First-principles data

AlTiBO5 [P21] was studied in DFT (r2SCAN), where its unit-cell volume (Z = 2) equals 143.0 Å³.
Co (cobalt metal) [Fd-3m] was studied in DFT (PBE), where its unit-cell volume equals 274.9 Å³ and its number of atoms in the cell equals 24.